DFT results

Li₄OsH₆ (R3̄c); r²SCAN; root-mean-square displacement of Li along one axis at 298 K 0.159 Å; root-mean-square displacement of Os along one axis at 298 K 0.093 Å; root-mean-square displacement of H along one axis at 298 K 0.177 Å
BiInTe (Pnma); r2SCAN+rVV10; root-mean-square displacement of Bi along one axis at 298 K 0.131 Å; root-mean-square displacement of In along one axis at 298 K 0.134 Å; root-mean-square displacement of Te along one axis at 298 K 0.126 Å
VSbO₄ (I4₁md); r²SCAN; root-mean-square displacement of V along one axis at 298 K 0.056 Å; root-mean-square displacement of Sb along one axis at 298 K 0.051 Å; root-mean-square displacement of O along one axis at 298 K 0.070 Å
Cr₂(PO₄)(P₂O₇) (C2/c); r2SCAN+U; root-mean-square displacement of Cr along one axis at 298 K 0.062 Å; root-mean-square displacement of P along one axis at 298 K 0.064 Å; root-mean-square displacement of O along one axis at 298 K 0.091 Å
ScPtBi (F-43m); r²SCAN; root-mean-square displacement of Sc along one axis at 298 K 0.078 Å; root-mean-square displacement of Pt along one axis at 298 K 0.078 Å; root-mean-square displacement of Bi along one axis at 298 K 0.073 Å
Li₂W₂O₇ (P1̄); r²SCAN; root-mean-square displacement of Li along one axis at 298 K 0.130 Å; root-mean-square displacement of W along one axis at 298 K 0.083 Å; root-mean-square displacement of O along one axis at 298 K 0.104 Å
LiSrSb (Pnma); r2SCAN+rVV10; root-mean-square displacement of Li along one axis at 298 K 0.141 Å; root-mean-square displacement of Sr along one axis at 298 K 0.105 Å; root-mean-square displacement of Sb along one axis at 298 K 0.095 Å
Ba₂CuIrO₆ (I4/m); r²SCAN; root-mean-square displacement of Ba along one axis at 298 K 0.081 Å; root-mean-square displacement of Cu along one axis at 298 K 0.082 Å; root-mean-square displacement of Ir along one axis at 298 K 0.059 Å; root-mean-square displacement of O along one axis at 298 K 0.095 Å
V₅Se₄ (C2/m); r²SCAN; root-mean-square displacement of V along one axis at 298 K 0.078 Å; root-mean-square displacement of Se along one axis at 298 K 0.079 Å
ZnCo₃O₇ (R3̄); r2SCAN+U; root-mean-square displacement of Zn along one axis at 298 K 0.080 Å; root-mean-square displacement of Co along one axis at 298 K 0.063 Å; root-mean-square displacement of O along one axis at 298 K 0.076 Å
Ba2MnHfSe5 (Cmc21); r2SCAN+rVV10; root-mean-square displacement of Ba along one axis at 298 K 0.113 Å; root-mean-square displacement of Mn along one axis at 298 K 0.123 Å; root-mean-square displacement of Hf along one axis at 298 K 0.104 Å; root-mean-square displacement of Se along one axis at 298 K 0.105 Å
MgNiCo₃O₈ (R3̄m); r2SCAN+U; root-mean-square displacement of Mg along one axis at 298 K 0.078 Å; root-mean-square displacement of Ni along one axis at 298 K 0.068 Å; root-mean-square displacement of Co along one axis at 298 K 0.059 Å; root-mean-square displacement of O along one axis at 298 K 0.074 Å
trirutile CoSb₂O₆; r2SCAN+U; root-mean-square displacement of Co along one axis at 298 K 0.064 Å; root-mean-square displacement of Sb along one axis at 298 K 0.051 Å; root-mean-square displacement of O along one axis at 298 K 0.073 Å
Mo₅Ge₃C (P6₃/mcm); r²SCAN; root-mean-square displacement of Mo along one axis at 298 K 0.061 Å; root-mean-square displacement of Ge along one axis at 298 K 0.065 Å; root-mean-square displacement of C along one axis at 298 K 0.068 Å
Mo2C (P-31m); r²SCAN; root-mean-square displacement of Mo along one axis at 298 K 0.059 Å; root-mean-square displacement of C along one axis at 298 K 0.063 Å
Sc₄As₃S (Cmmm); r²SCAN; root-mean-square displacement of Sc along one axis at 298 K 0.081 Å; root-mean-square displacement of As along one axis at 298 K 0.072 Å; root-mean-square displacement of S along one axis at 298 K 0.077 Å
KCdAs (P4/nmm); r2SCAN+rVV10; root-mean-square displacement of K along one axis at 298 K 0.138 Å; root-mean-square displacement of Cd along one axis at 298 K 0.119 Å; root-mean-square displacement of As along one axis at 298 K 0.111 Å
KHg(CN)₂I (Cmcm); r2SCAN+rVV10; root-mean-square displacement of K along one axis at 298 K 0.197 Å; root-mean-square displacement of Hg along one axis at 298 K 0.184 Å; root-mean-square displacement of C along one axis at 298 K 0.177 Å; root-mean-square displacement of N along one axis at 298 K 0.208 Å; root-mean-square displacement of I along one axis at 298 K 0.166 Å
CsDyS₂ (R3̄m); r2SCAN+rVV10; root-mean-square displacement of Cs along one axis at 298 K 0.124 Å; root-mean-square displacement of Dy along one axis at 298 K 0.086 Å; root-mean-square displacement of S along one axis at 298 K 0.092 Å
RuO₂ (P4₂/mnm); r²SCAN; root-mean-square displacement of Ru along one axis at 298 K 0.048 Å; root-mean-square displacement of O along one axis at 298 K 0.065 Å
perovskite GdVO₃; r2SCAN+U; root-mean-square displacement of Gd along one axis at 298 K 0.066 Å; root-mean-square displacement of V along one axis at 298 K 0.057 Å; root-mean-square displacement of O along one axis at 298 K 0.073 Å
MgIrTaO₆ (P4₂nm); r²SCAN; root-mean-square displacement of Mg along one axis at 298 K 0.071 Å; root-mean-square displacement of Ir along one axis at 298 K 0.050 Å; root-mean-square displacement of Ta along one axis at 298 K 0.061 Å; root-mean-square displacement of O along one axis at 298 K 0.073 Å
Ir2O2F3 (C2/c); r²SCAN; root-mean-square displacement of Ir along one axis at 298 K 0.056 Å; root-mean-square displacement of O along one axis at 298 K 0.078 Å; root-mean-square displacement of F along one axis at 298 K 0.088 Å
AuBe₅ (F4̄3m); r²SCAN; root-mean-square displacement of Au along one axis at 298 K 0.067 Å; root-mean-square displacement of Be along one axis at 298 K 0.083 Å
BaScS₂F (P4/mmm); r²SCAN; root-mean-square displacement of Ba along one axis at 298 K 0.110 Å; root-mean-square displacement of Sc along one axis at 298 K 0.076 Å; root-mean-square displacement of S along one axis at 298 K 0.096 Å; root-mean-square displacement of F along one axis at 298 K 0.128 Å
HfNH (F4̄3m); r²SCAN; root-mean-square displacement of Hf along one axis at 298 K 0.058 Å; root-mean-square displacement of N along one axis at 298 K 0.064 Å; root-mean-square displacement of H along one axis at 298 K 0.126 Å
CsHg₂Br₅ (P2₁/m); r2SCAN+rVV10; root-mean-square displacement of Cs along one axis at 298 K 0.200 Å; root-mean-square displacement of Hg along one axis at 298 K 0.215 Å; root-mean-square displacement of Br along one axis at 298 K 0.190 Å
ordered Mg₀.₂₅Cd₀.₂₅Zn₀.₅O (I4̄2m); r²SCAN; root-mean-square displacement of Mg along one axis at 298 K 0.087 Å; root-mean-square displacement of Cd along one axis at 298 K 0.100 Å; root-mean-square displacement of Zn along one axis at 298 K 0.093 Å; root-mean-square displacement of O along one axis at 298 K 0.092 Å
TaPd2 (Immm); r²SCAN; root-mean-square displacement of Ta along one axis at 298 K 0.069 Å; root-mean-square displacement of Pd along one axis at 298 K 0.071 Å
ThSiO₄ (I4₁/amd); r²SCAN; root-mean-square displacement of Th along one axis at 298 K 0.060 Å; root-mean-square displacement of Si along one axis at 298 K 0.062 Å; root-mean-square displacement of O along one axis at 298 K 0.084 Å
Cs₄Co₃F₁₀ (P1̄); r2SCAN+U; root-mean-square displacement of Cs along one axis at 298 K 0.137 Å; root-mean-square displacement of Co along one axis at 298 K 0.103 Å; root-mean-square displacement of F along one axis at 298 K 0.141 Å
SrRh2As2 (I4/mmm); r²SCAN; root-mean-square displacement of Sr along one axis at 298 K 0.106 Å; root-mean-square displacement of Rh along one axis at 298 K 0.095 Å; root-mean-square displacement of As along one axis at 298 K 0.095 Å